Computed values

crystal	symmetry	method	result	experiment
ZrRuRhGa	F-43m	DFT-r2SCAN	incompressibility 206 GPa	-
cubic NaI	Fm-3m	optB88-vdW	C33 37.5 GPa; C44 7.7 GPa; C66 7.7 GPa	C44 = 7.37 GPa (single crystal, 293 K, ultrasonic)
triclinic AgMg(SO<sub>4</sub>)<sub>2</sub>	P-1	DFT-HSE06	theoretical bandgap energy 1.45 eV	-
monoclinic CoSO<sub>4</sub>·H<sub>2</sub>O	C2/c	r2SCAN+U	K/μ 2.12; longitudinal sound velocity v<sub>L</sub> 5.54 km/s; transverse wave speed c<sub>T</sub> 2.98 km/s; average elastic wave velocity v<sub>m</sub> 3.33 km/s; Θ<sub>D</sub> 462 K; minimum lattice contribution to the thermal conductivity 1.4 W/(m·K)	-